We ran r²SCAN on the calcium platinum phosphide CaPt3P (space group P4mm, no. 99) and found that its volume of the unit cell (5 atoms) is 87.30 Å³.